Computed values

Crystal  Space group  Case  Theory  Remark  Result
Nd(SO4)Cl  P21/c  -  r2SCAN  -  volume 14.9 A^3/atom
orthorhombic TaW$_{2}$SiGe  Pmc2$_{1}$  -  BEEF-vdW  -  density of states within about 0.4 eV of the Fermi energy 0.604 states/eV per atom
tetragonal LaPdPtSi  P4/nmm  -  r2SCAN  -  Fermi-level density of states 0.48 per eV per atom
TlBa2AcO5  Cmc21  -  r2SCAN  -  formation energy -2.46 eV/atom
monoclinic Tl$_{2}$CS$_{3}$  C2/c  electrons as charge carriers  r2SCAN + SOC  -  maximum power factor per unit relaxation time (PF/τ) at 300 K 14 ×10¹⁰ W/(m K² s); maximum power factor per unit relaxation time (PF/τ) at 600 K 29 ×10¹⁰ W/(m K² s); maximum power factor per unit relaxation time (PF/τ) at 900 K 36 ×10¹⁰ W/(m K² s)
cubic Nb$_{3}$Pt (100) on top of cubic Sc$_{4}$C$_{3}$ (100)  -  -  r2SCAN+rVV10 with HSE06 band edges  this method failed a lab check: a barrier's change between two metals on one substrate  φ$_{Bn}$ 0.729 eV; φ$_{Bp}$ 0.240 eV
tetragonal Pd$_{2}$ZnAl$_{2}$  P4/mbm  -  r2SCAN  -  interband contribution to ε$_{2}$ at 0.5 eV 57; interband contribution to ε$_{2}$ at 0.75 eV 28; interband contribution to ε$_{2}$ at 1 eV 17; interband contribution to ε$_{2}$ at 1.25 eV 16; interband contribution to ε$_{2}$ at 1.5 eV 24; interband contribution to ε$_{2}$ at 2 eV 30
rhombohedral ThPI  R-3m  -  r2SCAN  -  net magnetization 0.00 μB per atom
Tl2O3  R-3c  -  r2SCAN  -  ρ × λ (worst axis) 491 ×10⁻¹⁶ Ω m²
rhombohedral La$_{2}$TeF$_{4}$  R-3m  at 300 K  r2SCAN  -  frequency at 50% cumulative lattice thermal conductivity 60 1/cm; frequency at 90% cumulative lattice thermal conductivity 139 1/cm
Pd8Te2Se  C2/m  -  r2SCAN  -  Drude plasma frequency 3.37 eV; root-mean-square Fermi velocity 4.09 ×10⁵ m/s; product of resistivity and mean free path 19.0 ×10⁻¹⁶ Ω m²; minimum unscreened plasma frequency 2.59 eV; largest intraband plasma frequency 3.94 eV; product of bulk resistivity and mean free path (ρ$_{0λ}$) along the optimal axis 15.2 ×10⁻¹⁶ Ω m²
triclinic InAsO$_{4}$·H$_{2}$O  P-1  -  r2SCAN  -  phonon free energy F$_{ph}$(50 K) 126 meV/atom; phonon free energy F$_{ph}$(100 K) 124 meV/atom; phonon free energy F$_{ph}$(200 K) 116 meV/atom; phonon free energy F$_{ph}$(298 K) 102 meV/atom; phonon free energy F$_{ph}$(600 K) 28 meV/atom; phonon free energy F$_{ph}$(1000 K) -118 meV/atom